Crystal	Space group	Method	Result
PbBiO2Cl	Cmcm	rev-vdW-DF2	unit cell volume (Z = 4) 394.8 Å³; volume per atom 19.74 Å³
CaHSBr	P63mc	PET-OMAD-S (machine-learned potential)	unit-cell volume (8 atoms) 196.3 Å³; volume per atom 24.54 Å³
Li₄Be₃(PO₄)₃Cl	P4̄3n	DFT-r2SCAN	conventional cell volume (Z = 2) 514.7 Å³
SrCuAgGeSSe₃	P1	DFT-PBEsol	volume of the conventional unit cell 183.6 Å³; number of atoms in the cell 8
MgZnO₂	Pmn2₁	PBE+D3(BJ)	cell volume 101.2 Å³; number of atoms in the cell 8; volume per atom 12.65 Å³
Cs₂O₆BrCl	Cm	DFT-PBEsol	conventional cell volume 389.6 Å³; number of formula units Z 2; volume per atom 19.48 Å³
CsBeHBr₂	P2₁2₁2₁	r2SCAN+rVV10	unit cell volume (20 atoms) 543.8 Å³
KPdSe	P63/mmc	DFT-r2SCAN	volume of the unit cell 154.7 Å³; number of formula units Z 2; volume per atom 25.79 Å³
ZnRh2Ga	Fm-3m	N12	cell volume V 213.5 Å³; number of atoms in the cell 16; volume per atom 13.34 Å³
Pb₃GeSe₄	P4/mmm	MS-B86bl	cell volume (8 atoms) 223.8 Å³; volume per atom 27.97 Å³
ScZr₂Cl₃	C2/m	r2SCAN+D4	unit cell volume (Z = 4) 550.1 Å³
Pr₂SnAu₂	P4/mbm	DFT-PBEsol	conventional cell volume 243.2 Å³; number of formula units Z 2; volume per atom 24.32 Å³
Hf₃Zr₃Ge₂Si	P6̄2m	DFT-r2SCAN	cell volume V (Z = 1) 177.1 Å³
Zr₂TiN₃	P2₁/m	DFT-PBEsol	unit cell volume (12 atoms) 132.0 Å³
MgHfAsP	P2/m	DFT-r2SCAN	unit cell volume 157.1 Å³; number of formula units Z 2
anti-NiAs-type niobium mononitride	-	SevenNet-l3i5 (machine-learned potential)	cell volume V 43.82 Å³; number of atoms in the cell 4
LaFeGa₆	P4/mmm	DFT-r2SCAN	volume of the unit cell 148.0 Å³; number of formula units Z 1
SmYGe₂	Pmn2₁	DFT-PBEsol	volume of the conventional unit cell 181.2 Å³; number of formula units Z 2; volume per atom 22.65 Å³
Cs₄RbBiNbO₃	Pnnm	r2SCAN+rVV10	volume of the unit cell 1532 Å³; number of atoms in the cell 40
Zr₃Ga₃Al	C2/m	PET-MAD-S 1.6 (machine-learned potential)	volume of the unit cell (28 atoms) 522.1 Å³; volume per atom 18.65 Å³
RuCoNiAl₃	P4mm	DFT-HSE06	cell volume V 72.58 Å³; number of atoms in the cell 6
In₃Ga₂N₄As	R3m	r2SCAN+SOC	cell volume V (hexagonal axes, Z = 3) 479.8 Å³
ThTi₂Si₂C	P4/mmm	DFT-PBE	unit-cell volume 99.12 Å³; number of atoms in the cell 6
LaAu	Pnma	r2SCAN+D4	cell volume V (8 atoms) 218.4 Å³